Calculated properties

VASP (PBE) gives Ba in a 400 nm thick Ga19In17N36 layer doped to 1 × 10¹⁷ cm⁻³ a defect level above the VBM of 0.6657 eV, a Voc of 1.44 V and a solar cell efficiency of 17.8 %.